Calculated properties

We ran HISS+SOC on a 2D sheet of TiMo<sub>4</sub>S<sub>8</sub>Se<sub>2</sub> and found that its calculated widest gap near the Fermi level is 0.668 eV and its calculated gap between filled and empty levels is 0.126 eV.

We ran r2SCAN on LaScMgSn<sub>2</sub> [I-4m2, #119] and found that its field gradient Vzz (Sn) is -14.6 ×10²¹ V/m² and its field gradient's asymmetry (Sn) is 0.75.

We ran HSE06 on Ba<sub>4</sub>TiNb<sub>3</sub>O<sub>12</sub> [Im-3m, #229] and found that its calculated band gap is 0.00 eV.

When TaMo3Se2S6 [Pmm2] is calculated with r²SCAN+rVV10, the states at Fermi level with spin-orbit coupling is 0.22 per eV per atom.

We ran r²SCAN+rVV10 on SrLu<sub>2</sub>Ga<sub>2</sub>OS<sub>6</sub> [P312, #149] and found that its density is 4.61 g/cm³, its energy above competing phases is 189 meV/atom and its cohesive energy is 5.05 eV/atom.

We ran r2SCAN on Ca<sub>3</sub>AuGa<sub>3</sub>Ge<sub>2</sub> [P-62m, #189] and found that its electrons per atom (filled shells, Au 5d) is 9.6, its band centre from the Fermi level (filled shells, Au 5d) is -5.26 eV, its electrons per atom (filled shells, Ga 4s) is 1.3, its band centre from the Fermi level (filled shells, Ga 4s) is -6.41 eV, its electrons per atom (filled shells, Ga 4p) is 2.4 and its band centre from the Fermi level (filled shells, Ga 4p) is -3.31 eV.

We ran r²SCAN+rVV10 on CmOAt [P4/nmm, #129] and found that its mean electron mass is 2.30 m_e.

When Co<sub>5</sub>Al<sub>6</sub> [Immm, #71] is calculated with r2SCAN, the bulk modulus is 175 GPa.

When Sr2MgS3 [P-3m1] is calculated with r2SCAN, the elastic Debye temperature is 359.0 K.

We ran r²SCAN+rVV10 on Fr<sub>3</sub>InS<sub>3</sub> [C2/m, #12] and found that its mean Bader basin volume (Fr) is 44.2 Å³, its mean Bader basin volume (In) is 19.2 Å³ and its mean Bader basin volume (S) is 38.0 Å³.

We ran r²SCAN+rVV10 on Y(NH<sub>3</sub>)Br<sub>3</sub> [P-1, #2] and found that its electrons per atom (filled shells, Y 4d) is 1.3, its band centre from the valence band top (filled shells, Y 4d) is -1.80 eV, its electrons per atom (filled shells, N 2p) is 4.3, its band centre from the valence band top (filled shells, N 2p) is -4.84 eV, its electrons per atom (filled shells, H 1s) is 0.4 and its band centre from the valence band top (filled shells, H 1s) is -6.14 eV.

When CuInSnSe<sub>4</sub> [I-4, #82] is calculated with r²SCAN+rVV10, the electron mass (in the ab plane) is 0.11 m_e and the electron mass (along c) is 0.18 m_e.

When C<sub>10</sub>H<sub>8</sub>N<sub>2</sub>O<sub>2</sub>S [P-1, #2] is calculated with r²SCAN+rVV10, the energy of formation is -0.06 eV/atom.

We ran r²SCAN+rVV10 on CeSn2I8 [C2/m] and found that its calculated least direct gap is 0.64 eV and its calculated band gap with spin-orbit coupling is 0.57 eV.

We ran r2SCAN on NaBC [P63/mmc] (-1.5% biaxial strain in the (0001) plane) and found that its lowest optical phonon at the zone centre (negative if imaginary) is 163.1 cm⁻¹.

When CsAg3Se2 [C2/m] is calculated with r²SCAN+rVV10, the elastic constant (C44) is 15.3 GPa, the elastic constant (C55) is 18.3 GPa, the elastic constant (C66) is 12.3 GPa, the elastic constant (C15) is -6.6 GPa, the elastic constant (C25) is 4.6 GPa and the elastic constant (C35) is 2.7 GPa.